Computed values

r²SCAN run on YZn5 [P6/mmm, #191] finished: calculated density = 6.96 g/cc, ΔE vs. competing phases = -5 meV/atom, atomization energy per atom = 2.26 eV/atom, electronic DOS g(E_F) = 0.30 per eV per atom
r2SCAN+U run on MnRhO4 [P-421m] finished: calculated density = 6.25 g/cc, ΔE vs. competing phases = 20 meV/atom, electronic DOS g(E_F) = 0.07 per eV per atom
r²SCAN run on KLaNb4O12 [Pccm, #49] finished: calculated density = 4.95 g/cc, atomization energy per atom = 6.62 eV/atom
GGA-PBEsol run on Cd3SnSe4 [P4/mmm, #123] finished: calculated density = 6.883 g/cc, average nearest-neighbor distance ⟨d_NN⟩ = 2.806 Å, a-axis length = 4.047 Å, c lattice constant = 11.37 Å, ⟨d_NN⟩ (Se site, 6-fold coordination) = 2.855 Å
r²SCAN run on spinel MgTi2S4 finished: calculated density = 2.97 g/cc, ΔE vs. competing phases = 65 meV/atom, atomization energy per atom = 4.86 eV/atom, electronic DOS g(E_F) = 0.59 per eV per atom
r²SCAN run on RbZrS2 [P63/mmc, #194] finished: calculated density = 4.22 g/cc, atomization energy per atom = 4.81 eV/atom, electronic DOS g(E_F) = 0.42 per eV per atom
GGA-PBE run on Zr2GeTe2 [R-3m, #166] finished: calculated density = 6.35 g/cc, atomization energy per atom = 5.04 eV/atom, electronic DOS g(E_F) = 0.32 per eV per atom
r²SCAN run on CePtIn4 [Cmcm, #63] finished: calculated density = 9.23 g/cc, ΔE vs. competing phases = 4 meV/atom, atomization energy per atom = 3.86 eV/atom, electronic DOS g(E_F) = 0.36 per eV per atom
r2SCAN+rVV10 run on RbTlBr3 [C2/m, #12] finished: calculated density = 5.38 g/cc, ΔE vs. competing phases = 88 meV/atom, atomization energy per atom = 2.70 eV/atom
r2SCAN+rVV10 run on Hg3CrO6 [P-1, #2], nonmagnetic calculation finished: calculated density = 8.55 g/cc, atomization energy per atom = 3.33 eV/atom
r²SCAN run on Cd(HCO2)2 [Pnnm, #58] finished: calculated density = 3.25 g/cc, ΔE vs. competing phases = 183 meV/atom, atomization energy per atom = 4.60 eV/atom
GGA-PBE run on Ca5Os2N6 [I4/mmm, #139] finished: calculated density = 5.40 g/cc, ΔE vs. competing phases = 41 meV/atom, atomization energy per atom = 5.00 eV/atom, electronic DOS g(E_F) = 0.32 per eV per atom
r²SCAN run on La2Ni8Zn9 [R-3m, #166] finished: calculated density = 8.12 g/cc, atomization energy per atom = 3.30 eV/atom, electronic DOS g(E_F) = 0.60 per eV per atom
r²SCAN run on Co9Ni7H4 [R3m] finished: calculated density = 8.80 g/cc, ΔE vs. competing phases = 55 meV/atom, atomization energy per atom = 4.19 eV/atom, electronic DOS g(E_F) = 0.87 per eV per atom
GGA-PBEsol run on Ho2NiAgSb2 [P-4m2, #115] finished: calculated density = 9.25 g/cc, electronic DOS g(E_F) = 0.34 per eV per atom
r²SCAN run on MnCuP [P-62m, #189] finished: calculated density = 6.12 g/cc, electronic DOS g(E_F) = 0.19 per eV per atom
GGA-PBE run on NdAgPb [P63mc, #186] finished: calculated density = 9.49 g/cc, ΔE vs. competing phases = -69 meV/atom, electronic DOS g(E_F) = 0.16 per eV per atom
r²SCAN run on GaCr3S6 [R3, #146] finished: calculated density = 4.00 g/cc, ΔE vs. competing phases = 64 meV/atom, atomization energy per atom = 4.03 eV/atom
r2SCAN+rVV10 run on CsCu2I3 [Cmcm, #63] finished: calculated density = 5.23 g/cc, atomization energy per atom = 2.96 eV/atom [experimental value: density = 5.01 g/cm³ (single crystal)]
r2SCAN+U run on MnTcBr6 [P-31m, #162] finished: calculated density = 4.12 g/cc, ΔE vs. competing phases = 8 meV/atom
r²SCAN run on Mo2Os [Cmcm, #63] finished: calculated density = 13.85 g/cc, atomization energy per atom = 6.24 eV/atom, electronic DOS g(E_F) = 1.091 per eV per atom
GGA-PBE run on NaTaN2 [R-3m, #166] finished: calculated density = 7.93 g/cc, atomization energy per atom = 5.84 eV/atom
r²SCAN run on Mn3Fe3BP2 [P-62m, #189] finished: calculated density = 6.87 g/cc, atomization energy per atom = 4.52 eV/atom, electronic DOS g(E_F) = 0.288 per eV per atom
r2SCAN+rVV10 run on RbNaHgCl4 [P21] finished: calculated density = 3.77 g/cc, ΔE vs. competing phases = 68 meV/atom, atomization energy per atom = 2.73 eV/atom
r²SCAN run on Li5VB4 [R-3m, #166] finished: calculated density = 1.65 g/cc, ΔE vs. competing phases = -1 meV/atom, atomization energy per atom = 4.07 eV/atom, electronic DOS g(E_F) = 0.26 per eV per atom
r²SCAN run on HgMo3Se3 [P63/m, #176] finished: calculated density = 6.84 g/cc, ΔE vs. competing phases = 78 meV/atom, atomization energy per atom = 3.97 eV/atom
GGA-PBE run on FeCo2B [Pmc21, #26] finished: calculated density = 8.04 g/cc, ΔE vs. competing phases = 33 meV/atom, atomization energy per atom = 5.50 eV/atom, electronic DOS g(E_F) = 0.98 per eV per atom
r²SCAN run on BaAgGe [P-6m2, #187] finished: calculated density = 6.08 g/cc, ΔE vs. competing phases = 67 meV/atom, atomization energy per atom = 3.37 eV/atom, electronic DOS g(E_F) = 0.85 per eV per atom
GGA-PBE run on Na3NbS4 [I-43m, #217] finished: calculated density = 2.57 g/cc, ΔE vs. competing phases = 35 meV/atom, atomization energy per atom = 3.91 eV/atom
r2SCAN+rVV10 run on CaBe2P2 [P-3m1, #164] finished: calculated density = 2.51 g/cc, ΔE vs. competing phases = -124 meV/atom, atomization energy per atom = 4.28 eV/atom
r²SCAN run on hexagonal lithium zinc antimonide finished: calculated density = 5.31 g/cc, ΔE vs. competing phases = -45 meV/atom, atomization energy per atom = 2.32 eV/atom [experimental value: density = 5.222 g/cm³ (GaGeLi type)]
GGA-PBE run on Cd2VCl6 [R-3] finished: calculated density = 3.16 g/cc, ΔE vs. competing phases = 2 meV/atom, atomization energy per atom = 2.89 eV/atom